{"formula": "rutile tin dioxide", "sg": "#136", "case": "H interstitial defect", "xc": "HSE06", "remark": "shallow levels aren't counted", "only stable charge state [e]": 1}